{"compound": "Pb2Pd3Al", "space_group": "#166", "method": "PET-MAD-S 1.6 (machine-learned potential)", "conventional cell volume (hexagonal axes) [Å³]": 340.5, "number of atoms in the cell": 18, "volume per atom [Å³]": 18.92}
{"compound": "alpha-Rh2As", "method": "r2SCAN+rVV10", "conventional cell volume [Å³]": 182.6, "number of formula units Z": 4, "volume per atom [Å³]": 15.22}
{"compound": "D022 tantalum trialuminide", "space_group": "#139", "method": "PBE", "unit-cell volume [Å³]": 127.6, "number of atoms in the cell": 8}
{"compound": "Mg5Si", "space_group": "#189", "method": "PBEsol", "conventional cell volume (Z = 1) [Å³]": 123.4}
{"compound": "Bi8Te5Se", "space_group": "#10", "method": "PBE+D3(BJ)", "cell volume V [Å³]": 464.7, "number of formula units Z": 1}
{"compound": "beryllium diphosphide", "space_group": "#141", "method": "r²SCAN", "volume of the conventional unit cell (12 atoms) [Å³]": 187.9, "volume per atom [Å³]": 15.66}
{"compound": "Na4Yb2GeP4", "space_group": "Cc", "method": "r²SCAN", "cell volume V (44 atoms) [Å³]": 998.8, "volume per atom [Å³]": 22.70}
{"compound": "LiBiSc2Mo6O24", "space_group": "#4", "method": "r²SCAN", "conventional cell volume (Z = 2) [Å³]": 1174, "volume per atom [Å³]": 17.27}
{"compound": "GaAlGeSiAs2", "space_group": "#31", "method": "r²SCAN", "volume of the conventional unit cell [Å³]": 267.7, "number of atoms in the cell": 12}
{"compound": "V5InB2", "space_group": "#71", "method": "HSE06", "unit cell volume (16 atoms) [Å³]": 202.4}
{"compound": "MgHg2Se3", "space_group": "Imm2", "method": "r²SCAN", "cell volume V (12 atoms) [Å³]": 340.6}
{"compound": "Ga2AlSbAs2", "space_group": "#156", "method": "vdW-DF-C09", "unit cell volume [Å³]": 153.1, "number of atoms in the cell": 6}
{"compound": "W2Mn3B5", "space_group": "#38", "method": "r²SCAN", "cell volume [Å³]": 375.2, "number of formula units Z": 4}
{"compound": "BaCoON", "space_group": "P31", "method": "r2SCAN+rVV10", "unit cell volume (Z = 3) [Å³]": 195.2}
{"compound": "Sr2Zn3Si", "space_group": "#69", "method": "r²SCAN", "cell volume [Å³]": 1171, "number of formula units Z": 8, "volume per atom [Å³]": 24.39}
{"compound": "CoHfF6", "space_group": "#148", "method": "r2SCAN+U", "unit-cell volume (hexagonal axes, Z = 3) [Å³]": 355.9}